Calculations on K₂OsO₄ (potassium osmate) (P6̄2m, no. 189) with r²SCAN yield a density of 4.96 g/cm³, an energy above competing phases of -15 meV/atom and a cohesive energy of 4.59 eV/atom.
With r²SCAN, from the optical spectrum, we obtain for Ba₂IrO₄ (I4/mmm, no. 139) a plasma energy of the free electrons of 2.49 eV.
Calculations on BaGaH5 (Pmn21) with r²SCAN yield a volume of 14.0 Å³ per atom.
Calculations on the ordered Hf₀.₅Zr₀.₅O₂ (010) surface (Pmmn, no. 59) (5.4 Å film) with HSE06@PBE yield a surface ionization energy of 5.83 eV.
Calculations on Li₃Cu₂SbO₆ (C2/m, no. 12) with r²SCAN yield a formation energy of -1.57 eV per atom.
Calculations on ordered Mg₃Sb₁.₅As₀.₅ (Cm, no. 8) with LDA (remark: doubtful: the gap is so narrow that the bands may be inverted) yield an electron effective mass of 0.23 electron masses.
Calculations on NbVN₂ (P6̄m2, no. 187) with LDA yield a formation energy of -1.54 eV per atom.
With r²SCAN, we obtain for K₂SrSn₄ (P2₁/m, no. 11) a magnetic moment of 0.00 μB per atom.